Calculated properties

r2SCAN+rVV10 predicts that C7H3Cl2N (C2/m) has an energy separation ΔE to the next valence band of 0.00 eV.
BEEF-vdW gives the (110) surface of CrRuIrGa (F-43m) (8.4 Å film) (remark: not the ground state) a workfunction of 4.9 eV.